Computed values

| Formula | Space group | Functional | Result |
|---|---|---|---|
| Ce₃Pt₃In₂Sn | Amm2 | DFT (r2SCAN) | mean Bader charge (Ce) 1.50 e; mean Bader charge (Pt) -1.59 e; mean Bader charge (In) 0.14 e; mean Bader charge (Sn) -0.01 e |
| La₂Rh₅P₂ | P4/mmm | DFT (r2SCAN) | mean Bader charge (La) 1.55 e; mean Bader charge (Rh) -0.50 e; mean Bader charge (P) -0.30 e |
| La6SiAs2S3 | C2/m | r²SCAN+rVV10 | mean Bader charge (La) 1.63 e; mean Bader charge (Si) -1.87 e; mean Bader charge (As) -1.74 e; mean Bader charge (S) -1.47 e |
| Y₂CoNiGa₄ | Amm2 | DFT (r2SCAN) | mean Bader charge (Y) 1.63 e; mean Bader charge (Co) -0.81 e; mean Bader charge (Ni) -0.88 e; mean Bader charge (Ga) -0.39 e |
| UNpFeIr | F-43m | DFT (r2SCAN) | mean Bader charge (U) 0.83 e; mean Bader charge (Np) 0.47 e; mean Bader charge (Fe) 0.09 e; mean Bader charge (Ir) -1.39 e |
| Ca₂RhPtSn₄ | Amm2 | DFT (r2SCAN) | mean Bader charge (Ca) 1.38 e; mean Bader charge (Rh) -1.16 e; mean Bader charge (Pt) -1.52 e; mean Bader charge (Sn) -0.02 e |
| Hf₂AuAl | P4/mmm | DFT (r2SCAN) | mean Bader charge (Hf) 0.99 e; mean Bader charge (Au) -1.32 e; mean Bader charge (Al) -0.66 e |
| DyRu₂Zn₂₀ | Fd3̄m | DFT (r2SCAN) | mean Bader charge (Dy) 1.44 e; mean Bader charge (Ru) -0.82 e; mean Bader charge (Zn) 0.01 e |
| Co₂AsTe₂ | P6₃/mmc | r²SCAN+rVV10 | mean Bader charge (Co) 0.12 e; mean Bader charge (As) -0.21 e; mean Bader charge (Te) -0.01 e |
| PtRhO₂ | R3̄m | DFT (r2SCAN) | mean Bader charge (Pt) 0.48 e; mean Bader charge (Rh) 1.38 e; mean Bader charge (O) -0.93 e |
| MgPdSi2 | P21/m | DFT (r2SCAN) | mean Bader charge (Mg) 1.63 e; mean Bader charge (Pd) -1.38 e; mean Bader charge (Si) -0.12 e |
| MnCoRh₆ | P4/mmm | DFT (r2SCAN) | mean Bader charge (Mn) 0.91 e; mean Bader charge (Co) 0.51 e; mean Bader charge (Rh) -0.24 e |